Computed values

1. Sn(S0.9445Te0.0555)2 in P-3m1, #164, random solid solution: r2SCAN+rVV10 formation energy -0.49 eV per atom
2. BaCuO4 in P-1, #2: DFT (PBEsol) formation energy -1.22 eV per atom
3. Heusler Ru2SiV: PET-OMat (a learned potential that was trained on PBE), at its own relaxed structure and not DFT's formation energy -0.54 eV per atom
4. AgLiNi4Zr4 in P4/mbm, #127: DFT (r2SCAN) formation energy -0.32 eV per atom
5. BaPt2Si4 in I4/mmm, #139: DFT (r2SCAN) formation energy -0.64 eV per atom
6. Pb3SnSeSTe2 in Pm, Pm order with 20% unlike pairs: hybrid DFT (HSE06) formation energy -0.45 eV per atom
7. GaLa2Sc in P21/m, #11: DFT (r2SCAN) formation energy -0.35 eV per atom
8. B2Ca3Ni7 in P63/mmc, #194: DFT (r2SCAN) formation energy -0.31 eV per atom